Computed values

r2SCAN meta-GGA gives BaSr3Ag4As2Sb2 (Cm) a conventional cell volume of 662.6 Å³, a number of formula units Z of 2 and a volume per atom of 27.61 Å³.
PBE+U predicts that Na6ZnS4 (P63mc) has a volume of the conventional unit cell of 479.8 Å³ and a number of formula units Z of 2.
PET-OMat-S (machine-learned potential) gives Ta2RuNiSi2 (R-3m) a unit cell volume (hexagonal axes) of 299.7 Å³, a number of atoms in the cell of 18 and a volume per atom of 16.65 Å³.
r2SCAN+rVV10 predicts that Zn2Al2PN5 (Pna21) has a cell volume of 414.4 Å³ and a number of formula units Z of 4.
r2SCAN meta-GGA gives NiPdIn2 (P4/mmm) a volume of the conventional unit cell (4 atoms) of 65.08 Å³ and a volume per atom of 16.27 Å³.
r2SCAN meta-GGA predicts that In3AlN3P (Cm) has a cell volume (Z = 2) of 259.5 Å³ and a volume per atom of 16.22 Å³.
r2SCAN meta-GGA gives V5FeC2 (Pmn21) a volume of the unit cell of 168.1 Å³ and a number of formula units Z of 2.
r2SCAN meta-GGA predicts that Cd4MgBeSe5Te (Cm) has a conventional cell volume of 656.3 Å³ and a number of atoms in the cell of 24.
r2SCAN meta-GGA predicts that Sr5Fe5O14 (C2/m) has a cell volume of 573.6 Å³, a number of formula units Z of 2 and a volume per atom of 11.95 Å³.
DFT-LDA gives SrGa2 (P6/mmm) a cell volume of 72.08 Å³ and a number of formula units Z of 1.
vdW-DF3-opt1 predicts that TaNbC (Pmc21) has a unit-cell volume of 165.6 Å³ and a number of formula units Z of 4.
MACE-MPA-0+D3(BJ) (machine-learned potential) gives ordered Sn0.5Ge0.5O2 (I-4) a unit cell volume of 228.6 Å³, a number of atoms in the cell of 12 and a volume per atom of 19.05 Å³.